- YMgB4 in P6/mmm, 1 + 1 superlattice: r2SCAN meta-GGA ρ_calc 3.989 g/cc, average nearest-neighbor distance ⟨d_NN⟩ 2.098 Å, unit cell dimension a 3.192 Å, c lattice constant 7.381 Å, average distance d_avg from Y to the 12 nearest atoms 2.674 Å, average distance d_avg from Mg to the 12 nearest atoms 2.544 Å
- tetragonal InPO₄ in I4₁/amd, No. 141: r2SCAN meta-GGA ρ_calc 5.28 g/cc, energy relative to competing phases 38 meV per atom, cohesive energy of the solid 5.07 eV atom⁻¹ [measured: InPO4 (Cmcm): density 4.9 g/cm³]
- amorphous Ge30Sb9Se31.7Te29.3: a learned potential volumetric mass density 4.945 g/cc, total atomic number density 31.298 atoms/nm³, ⟨r⟩ 2.773
- amorphous hafnium aluminum silicon oxide (Hf₀.₄₆Al₀.₃Si₀.₂₄O₁.₈₅): r2SCAN+rVV10 (remark: a learned potential made the glass) density d 6.11 g/cc